With r2SCAN+rVV10, we obtain for Bi1 Ca2 S4 Tl1 (Cmmm) a net magnetic moment μ of 0.00 Bohr magnetons per atom.
Calculations on ordered Na₁.₅Li₁.₅TeF (R-3m) with HSE06+D3 yield a cell volume per atom of 16.3 Å³/atom.
With DFT (PBE), we obtain for B1 KF a bulk modulus K of 30 GPa. In experiments on it, the bulk modulus is 30.89 GPa (rock salt, 300 K, isothermal, from single-crystal constants, ultrasonic pulse).
Calculations on Br5 In1 Sn2 (I4/mcm) with HSE06 hybrid DFT yield a computed E_g of 2.80 eV.
With PBEsol with the coupling to phonons, we obtain for Cu1 S2 (Pa-3) an electronic heat capacity coefficient γ_el of 5.24 mJ/(mol K²).
Calculations on Hf1 Pt1 Sb1 (F-43m) with r2SCAN meta-GGA yield a mass density of 12.56 g cm⁻³, a cohesion energy of 5.60 eV/atom and a DOS at the Fermi level of 0.87 per eV per atom.
Calculations on rock salt ScAs with r2SCAN meta-GGA yield a minimum over directions of the r2SCAN phonon-limited resistivity ρ at 300 K of 18.05 μΩ·cm, a ratio of the largest to the smallest principal resistivity calculated with r2SCAN of 1, an electrical resistivity due to phonon scattering at 77 K, calculated with Ziman's formula and the r2SCAN functional of 1.78 μΩ·cm, a r2SCAN relative temperature coefficient of the electron-phonon resistivity, d(ln ρ)/dT, at 300 K of 0.39 % per K, a Drude mean free time of electrons at 300 K from the r2SCAN functional of 40.2 fs and a r2SCAN plasma frequency of 2.59 eV.
Calculations on orthorhombic GeS (Pnma) with HSE06 hybrid DFT yield a computed E_g of 1.71 eV. Experiment gives it a band gap of 1.8 eV (300 K).